{"formula": "orthorhombic Ca2Pd3Ga4", "sg": "Cmce", "xc": "r²SCAN", "formation enthalpy [eV per atom]": -0.69}
{"formula": "tetragonal RaAgSF", "sg": "P4/nmm", "xc": "GGA-PBEsol", "remark": "doubtful", "average high-frequency dielectric constant": 5.378, "directionally averaged long-wavelength refractive index": 2.319}
{"formula": "tetragonal Sr5MgIn4", "sg": "P4/mmm", "xc": "r²SCAN", "remark": "metallic, and in good metals electrons carry most of the heat", "Pugh ratio (K/G)": 1.58, "longitudinal sound velocity [km s⁻¹]": 3.41, "shear-wave speed c_s [km s⁻¹]": 2.00, "mean sound velocity v_m [km s⁻¹]": 2.22, "Debye characteristic temperature [K]": 203, "minimum lattice thermal conductivity [W m-1 K-1]": 0.39}
{"formula": "triclinic C30H30Gd2N2O16", "sg": "P-1", "xc": "r2SCAN+rVV10", "45 component of the elastic stiffness tensor in Voigt notation [GPa]": -7.5, "46 component of the elastic stiffness tensor in Voigt notation [GPa]": 7.0, "56 component of the elastic stiffness tensor in Voigt notation [GPa]": -1.0}
{"formula": "F-43m YPtSb(110) on R-3m Ca2PI(10-14)", "xc": "r2SCAN+rVV10 with HSE06 band edges", "valence band step from Ca2PI to YPtSb [eV]": 1.73, "conduction band step from Ca2PI to YPtSb [eV]": 0.0439}
{"formula": "tetragonal CrVMoO6", "sg": "P42nm", "xc": "r2SCAN+U", "effective density of states in the valence band at 300 K [per cm³]": 8.2e+20, "E(VB) − E(VB−1) in the spin channel of the valence-band maximum [eV]": 0.00, "splitting between the highest spin-up and highest spin-down valence states [eV]": 0.84}
{"formula": "CaAg2", "sg": "Fd-3m", "xc": "r²SCAN", "avg. Bader vol. (Ca) [Å^3]": 15.4, "avg. Bader vol. (Ag) [Å^3]": 25.4}
{"formula": "orthorhombic DyVB4", "sg": "Pbam", "xc": "r²SCAN", "Fermi-level DOS projected onto Dy 5d orbitals (per eV per Dy atom)": 0.18, "Fermi-level DOS projected onto V 3d orbitals (per eV per V atom)": 0.60, "Fermi-level DOS projected onto B 2p orbitals (per eV per B atom)": 0.052}
{"formula": "La2O2(CO3)", "sg": "Cmcm", "xc": "r²SCAN", "band-gap shift per unit pressure [meV/GPa]": 13.4, "calculated V(dE_g/dV) [eV]": -1.50, "calculated derivative of the smallest direct gap with respect to ln V [eV]": -1.48, "bulk modulus of elasticity [GPa]": 113}
{"formula": "Ir on AlGaN2(10-10)", "xc": "r2SCAN with HSE06 band edges", "remark": "this method failed its lab check", "n-SBH [eV]": 2.34, "p-SBH [eV]": 1.84}
{"formula": "fluorite-type platinum dialuminide", "case": "-1.2% axial strain in the [111] direction", "xc": "r²SCAN", "lowest zone-centre optic mode frequency (negative when imaginary) [cm-1]": 238.1}
{"formula": "orthorhombic CuCoSnS4", "sg": "Imma", "xc": "r2SCAN with spin–orbit coupling", "remark": "The undoped crystal's own electrons and holes change the coefficient by 10 μV/K or more up to 10¹⁹ per cm³ at 600 K and up to 10²⁰ at 900 K, and the second set's often at heavier doping and lower temperature too. Those values, of which some even have their sign reversed, hang on the gap, and on giving electrons and holes the same relaxation time. r2SCAN usually makes a gap too narrow", "undoped c-axis Seebeck coefficient at 300 K [uV/K]": -248, "undoped c-axis Seebeck coefficient at 600 K [uV/K]": -153, "undoped c-axis Seebeck coefficient at 900 K [uV/K]": -120}